First-principles data

DFT-r2SCAN gives the neutral point defect $\mathrm{V_{O}}$ in La$_{3}$YO$_{6}$ in R$\bar{3}$, rhombohedral (18f site at (0.03, 0.21, 0.41), O-rich conditions) a unrelaxed formation energy of 6.95 eV and a change of net moment of 0.0 μB.
r2SCAN+rVV10 gives CdC$_{6}$O$_{4}$Cl$_{2}$·3H$_{2}$O in C2/c, monoclinic a mean Bader charge (Cd) of 1.43 e, a mean Bader charge (H) of 0.64 e, a mean Bader charge (C) of 0.63 e, a mean Bader charge (O) of -1.22 e and a mean Bader charge (Cl) of -0.22 e.
DFT-r2SCAN predicts that YNi$_{2}$Cu in R$\bar{3}$m, rhombohedral has an elastic constant (C11) of 210 GPa, an elastic constant (C12) of 104 GPa, an elastic constant (C13) of 91.1 GPa, an elastic constant (C33) of 219 GPa, an elastic constant (C44) of 43.9 GPa and an elastic constant (C14) of 7.2 GPa.
r2SCAN with HSE06 band edges gives the point defect $\mathrm{Mn_{La}}$ in Ba$_{2}$LaAg$_{5}$S$_{6}$ in C2/m, monoclinic (growth conditions giving the lowest defect formation energy) a formation energy with Fermi level at valence band top (charge +1) of 1.66 eV, a formation energy with Fermi level at valence band top (charge -1) of 1.46 eV and a formation energy with Fermi level at valence band top (charge -2) of 4.32 eV.
DFT-HSE06 predicts that a random alloy of Ba4Nb0.5Ta1.5O9 in P63/m has a computed band gap of 5.42 eV.
DFT-r2SCAN predicts that the (12-38) surface of Ti3Ru4Si in R-3m has a surface energy of 3.01 J/m².
DFT-r2SCAN predicts that CoGaO3 in C2/m has a volume of 9.7 Å³ per atom.
DFT-r2SCAN predicts that Sc$_{2}$Au$_{2}$Zn$_{15}$ in R$\bar{3}$m, rhombohedral has a permittivity at 633 nm (ε1) of -1.1 and a permittivity at 633 nm (ε2) of 20.
DFT-r2SCAN gives a V$_{3}$Mn$_{20}$C$_{6}$(101) slab in I4/mmm, tetragonal a work function of 4.06 eV.
DFT-r2SCAN gives La$_{3}$PdSn$_{3}$Ge$_{2}$ in P$\bar{6}$2m, hexagonal a plasma frequency of 3.10 eV, a rms Fermi velocity of 4.51 ×10⁵ m/s, a resistivity times mean free path of 25.3 ×10⁻¹⁶ Ω m², a lowest plasma frequency of 2.10 eV, a highest plasma frequency of 3.49 eV and a resistivity times mean free path along best axis of 20.6 ×10⁻¹⁶ Ω m².
DFT-r2SCAN predicts that Hf$_{2}$ZnN in R$\bar{3}$m, rhombohedral has an absorption of a small sphere in water (400 to 700 nm) of 17 μm²/μm³ and an absorption of a small sphere in water (700 to 1350 nm) of 4.6 μm²/μm³.
DFT-r2SCAN gives BaPd$_{6}$Ga$_{4}$ in P$\bar{6}$m2, hexagonal a plasma frequency of 3.65 eV, a rms Fermi velocity of 4.61 ×10⁵ m/s, a resistivity times mean free path of 19.0 ×10⁻¹⁶ Ω m², a lowest plasma frequency of 3.57 eV, a highest plasma frequency of 3.81 eV and a resistivity times mean free path along best axis of 16.2 ×10⁻¹⁶ Ω m².
DFT-r2SCAN gives CuCmO$_{2}$ in R$\bar{3}$m, rhombohedral a mean electron effective mass of 0.76 electron masses.
DFT-HSE06 predicts that CdHgZn2Se4 in P3m1 (at 2 GPa) has a computed smallest direct gap of 1.140 eV.
DFT-r2SCAN predicts that MgIn$_{2}$Ga in P4/mmm, tetragonal has a resistivity times mean free path along worst axis of 8.93 ×10⁻¹⁶ Ω m².
r2SCAN+rVV10 gives the InGaSb$_{2}$(100) [zincblende (110)]/SrAl$_{4}$O$_{7}$(001) interface a work of separation of 0.89 J/m², a shortest distance across of 2.16 Å and an interface dipole of 0.45 eV.
DFT-HSE06 predicts that Ga$_{5}$AlPSb$_{5}$ in P3m1, trigonal (with the lattice vectors of Ga$_{5}$AlPAs$_{5}$) has a density of states within about 0.4 eV of the Fermi level of 0.024 states/eV per atom.
r2SCAN+rVV10 gives C$_{8}$H$_{12}$MnN$_{2}$O$_{4}$S in Pmc2$_{1}$, orthorhombic a density of 1.85 g/cm³.
r2SCAN + SOC gives C14H28MnN6O4S2 in P-1 a spin magnetisation of 0.11 T.
r2SCAN+rVV10 predicts that a random alloy of Pb0.257Ba0.743Se in Fm-3m has a mean nearest neighbour distances (Pb–Se) of 3.18 Å and a mean nearest neighbour distances (Ba–Se) of 3.27 Å.
DFT-HSE06 gives K$_{3}$(B$_{12}$H$_{12}$)Br in R$\bar{3}$m, rhombohedral an electronic permittivity of 2.84, a refractive index of 1.69, a birefringence of 0.010, a reflectance below the gap of 0.065 and an electronic polarisability of 28.9 Å³ per formula unit.
G0W0 with spin-orbit coupling gives ZnAl2GeN4 in I-42m a computed band gap of 4.65 eV.
r2SCAN+rVV10 gives Ba$_{2}$PdBi$_{5}$ in I4mm, tetragonal a states at Fermi level with spin-orbit coupling of 0.44 per eV per atom.
DFT-r2SCAN predicts that VPN3 in Amm2 has a reflectance (450 nm) of 27 %, a reflectance (550 nm) of 27 %, a reflectance (633 nm) of 29 % and a reflectance (650 nm) of 30 %.